Calculated properties

- NbO5Ta (space group I4mm): SevenNet-0 (machine-learned potential) unit cell volume (Z = 2) 272.7 Å³